Computed values

compound, space group, system, method, remark, result
monoclinic Sr4SnAt4, "C2/m, no. 12", -, r2SCAN+rVV10, -, mean Bader charge on strontium atoms 1.42 e; mean Bader charge on tin atoms -2.39 e; mean Bader charge on astatine atoms -0.82 e
monoclinic Na3BiCd2O6, "C2/m, no. 12", -, r2SCAN meta-GGA, -, conduction-band effective mass at 9° from the normal to the (001) plane 0.37 m0; effective mass of electrons in the plane perpendicular to that direction 0.34 m0
rhombohedral Hf2InP, "R3m, no. 160", -, r2SCAN meta-GGA, -, hafnium 5d density of states at the Fermi energy per eV per hafnium atom 0.65; indium 5s density of states at the Fermi energy per eV per indium atom 0.021; indium 5p density of states at the Fermi energy per eV per indium atom 0.19; phosphorus 3p density of states at the Fermi energy per eV per phosphorus atom 0.032
orthorhombic WNiIr, "Imm2, no. 44", -, r2SCAN meta-GGA, -, DOS at the Fermi level 0.62 per eV per atom
SrP, P-62m, -, HSE06 hybrid DFT, -, calculated minimum direct band gap 1.85 eV; D_calc 3.48 g/cm3; energy relative to competing phases -35 meV/atom
monoclinic Cs2UO2Se2, "C2/m, no. 12", -, r2SCAN+rVV10 shifted to the HSE06 gap, -, n(0) 2.13; high-frequency relative permittivity 4.55; n(589 nm) 2.40; optical birefringence (λ → ∞) 0.369; birefringence (λ = 589 nm) 0.754; direct-transition absorption onset at α = 1 × 10⁴ cm⁻¹ 2.38 eV
rhombohedral LiSc(CO3)2, "R-3, no. 148", -, r2SCAN meta-GGA, -, energy above hull (E_hull) 0.0 meV/atom; E_coh per atom 6.04 eV atom⁻¹; D_calc 2.91 g/cm3
antiperovskite Sc3InC, -, -, HSE06 + SOC, -, electrical conductivity per relaxation time σ/τ of the undoped material at 300 K 14 ×10¹⁸ per Ω m s; electrical conductivity per relaxation time σ/τ of the undoped material at 600 K 16 ×10¹⁸ per Ω m s; electrical conductivity per relaxation time σ/τ of the undoped material at 900 K 19 ×10¹⁸ per Ω m s
orthorhombic Y3Al, "Immm, no. 71", -, r2SCAN meta-GGA, -, formation energy per atom -0.22 eV atom⁻¹
amorphous Sb55S17Se16As12, -, -, r2SCAN with HSE06's shift, a learned potential made the glass, n at 1550 nm 4.805
monoclinic Mg2CdO3(010), "Cc, no. 9", thickness t = 10.1 Å, DFT (PBEsol), -, specific surface energy 1.16 J/m2
monoclinic Ba8PtO2, "C2/m, no. 12", -, r2SCAN+rVV10, "metallic, and in good metals electrons carry most of the heat", Pugh ratio (K/G) 1.92; longitudinal speed of sound 2.10 km/s; sound velocity v_T (shear mode) 1.16 km/s; mean acoustic wave velocity 1.30 km/s; Θ_D 106 K; amorphous limit of the lattice thermal conductivity 0.18 W/mK
triclinic C14H15BrN2O, "P-1, no. 2", -, r2SCAN+rVV10, -, V_zz at the O nucleus -14.9 ×10²¹ V/m²; asymmetry parameter of the electric field gradient at O 0.30; O quadrupolar coupling magnitude 9.25 MHz; highest zero-field quadrupole resonance frequency of the O nuclei 2.73 MHz; V_zz at the Br nucleus 79.0 ×10²¹ V/m²; asymmetry parameter of the electric field gradient at Br 0.10
hexagonal Sc2AlN, "P6_3/mmc, no. 194", -, r2SCAN meta-GGA, -, average DOS within approximately ±0.4 eV of the Fermi level 0.507 states/eV per atom
rhombohedral BeZn4S4Te, "R3m, no. 160", "uniaxially strained by -3.6% along [11-20], zero transverse strain", DFT (PBEsol), -, lowest ω_opt(Γ) (< 0 if imaginary) 31.73 cm-1
orthorhombic Co2PdS4, "Imma, no. 74", "u: 10.0, j: 1.3, double counting: fixed, bands: pbesol, kelvin: 600", "PBEsol+DMFT at 600 K with U = 10 eV, J = 1.3 eV and a fixed double counting", -, "magnetic-ion character at the poorer band edge in DMFT, set to 0 if gapless or if a wide band determines the gap 0.00 %"
I4mm Pb2ZrTiO6(110) [perovskite (100)] on F-43m CdS(100), -, -, r2SCAN+rVV10 with HSE06 band edges, -, VBM of Pb2ZrTiO6 relative to CdS 0.10 eV
rhombohedral BaYb4Te5, "R-3m, no. 166", -, r2SCAN+rVV10, -, shear elastic modulus 29 GPa; E-modulus 70 GPa
triclinic C10H15N9Zn, "P-1, no. 2", -, r2SCAN+rVV10, -, calculated minimum direct band gap 2.20 eV
CuPt-ordered GaAs0.5P0.5, -, conduction-band electrons, r2SCAN + SOC, -, thermoelectric power at 600 K and a carrier density of 1e+18 cm⁻³ -553 μV K⁻¹; thermoelectric power at 600 K and a carrier density of 1e+19 cm⁻³ -363 μV K⁻¹; thermoelectric power at 600 K and a carrier density of 1e+20 cm⁻³ -202 μV K⁻¹; thermoelectric power at 600 K and a carrier density of 1e+21 cm⁻³ -93 μV K⁻¹
monoclinic C13H14CdCl2N2, "P2/c, no. 13", -, r2SCAN+rVV10, -, "in-plane m_e* 1.2 m0; electron density-of-states effective mass 2.3 m0; effective density of states at the conduction band edge at 300 K 8.7e+19 per cm³; energy distance from the lowest conduction band to the next 0.00 eV; hole effective mass m_p* 1.8 m0; in-plane hole effective mass m*_h,∥ 1.2 m0"
rhombohedral Li4Pd3Ga, "R-3m, no. 166", -, r2SCAN meta-GGA, -, mean E_vac for a set of vacancies 0.41 eV
monoclinic RbKFeCl4, "P2_1, no. 4", -, r2SCAN+U+rVV10, -, formation energy per atom -1.80 eV atom⁻¹
Ta5Rh4Pt, P4/mmm, -, HISS, -, average DOS within approximately ±0.2 eV of the Fermi level 0.586 states/eV per atom